- MgInAlSe₄ (I4̄, no. 82): r2SCAN+D4 conventional cell volume (Z = 2) 378.4 Å³
- BePdO₃ (R3̄c, no. 167): r2SCAN meta-GGA conventional cell volume (hexagonal axes, Z = 6) 275.1 Å³, volume per atom 9.170 Å³
- Sc₂Ag₃ (I4/mmm, no. 139): DFT (PBEsol) conventional cell volume (Z = 2) 186.0 Å³
- SbTe₅ (P2/m, no. 10): r2SCAN+D4 conventional cell volume 190.6 Å³, number of formula units Z 1
- SrCaAg (C2/m, no. 12): PET-MAD-S 1.6 (machine-learned potential) conventional cell volume (Z = 4) 422.7 Å³, volume per atom 35.23 Å³
- Tl₃VO₄ (P6₃, no. 173): r2SCAN meta-GGA conventional cell volume (16 atoms) 344.6 Å³
- body-centered cubic Na: PET-MAD-S 1.6 (machine-learned potential) conventional cell volume 75.27 Å³, number of atoms in the cell 2
- Zr₃Co₃In (Cmcm, no. 63): r2SCAN meta-GGA conventional cell volume (Z = 4) 469.8 Å³, volume per atom 16.78 Å³
- antiperovskite Mn₃GaC: DFT-LDA conventional cell volume (5 atoms) 52.19 Å³
- BaCuSn₃ (I4mm, no. 107): DFT (PBE) conventional cell volume 275.6 Å³, number of atoms in the cell 10, volume per atom 27.56 Å³
- CdHfO₂Se (P4/mmm, no. 123): DFT (PBEsol) conventional cell volume (Z = 1) 88.13 Å³
- tetragonal SrZrO₃ (I4/mcm, no. 140): DFT (PBE) conventional cell volume (20 atoms) 284.1 Å³
- InAl5As4Sb2 (P3m1): r2SCAN meta-GGA conventional cell volume (Z = 1) 309.8 Å³
- PtS (Fm-3m): DFT (PBEsol) conventional cell volume 123.0 Å³, number of atoms in the cell 8
- Ti₃Os₂Ir₂Si (Pn3̄m, no. 224): r2SCAN meta-GGA conventional cell volume (16 atoms) 227.2 Å³
- TiTaMo₆ (P4/mmm, no. 123): DFT (PBE) conventional cell volume (8 atoms) 128.3 Å³